Calculated properties

crystal; symmetry; functional; resistivity times mean free path along worst axis [×10⁻¹⁶ Ω m²]
La4Co2Cd3; P2/m, No. 10; r2SCAN; 40.5